Calculated properties

Q: What does PBEsol give for TiAu2Cu (space group P4/mmm)?
A: The unit cell volume is 61.27 Å³, the number of formula units Z is 1 and the volume per atom is 15.32 Å³.

Q: What does r2SCAN+rVV10 give for Na2PtTe2 (space group Cmc21)?
A: The unit cell volume (Z = 4) is 535.0 Å³.

Task: estimate the r2SCAN result for Fe6RhGaN2 (space group R-3m).
Answer: unit cell volume (hexagonal axes, 30 atoms) 336.9 Å³

Task: estimate the SCAN result for PrHg2 (space group P6/mmm) (remark: not the ground state; doubtful: it relaxed to a cell whose proportions differ from the given one's by over 8%).
Answer: unit cell volume 75.77 Å³ and number of formula units Z 1

Task: estimate the r2SCAN+rVV10 result for FeGa (space group P4/mmm).
Answer: unit cell volume (2 atoms) 25.46 Å³

Task: estimate the MN15 result for MgSc2HfO6 (space group R3).
Answer: unit cell volume (hexagonal axes) 345.5 Å³ and number of atoms in the cell 30

Task: estimate the r2SCAN result for MgAu5 (space group P-62m).
Answer: unit cell volume (Z = 1) 104.7 Å³ and volume per atom 17.45 Å³

Q: What does rev-vdW-DF2 give for TiWNi2Al4 (space group Pmm2)?
A: The unit cell volume is 111.6 Å³ and the number of formula units Z is 1.

Q: What does PBEsol give for Al5GaSb5As (space group P1)?
A: The unit cell volume is 335.1 Å³ and the number of formula units Z is 1.

Q: What does PBEsol give for Ca2MgWO6 (space group R3)?
A: The unit cell volume (hexagonal axes) is 349.2 Å³, the number of atoms in the cell is 30 and the volume per atom is 11.64 Å³.

Task: estimate the r2SCAN result for MgAg3 (space group I4/mmm).
Answer: unit cell volume 139.6 Å³ and number of atoms in the cell 8

Task: estimate the r2SCAN result for BaLa4Ag5 (space group P4/mmm).
Answer: unit cell volume (Z = 1) 288.8 Å³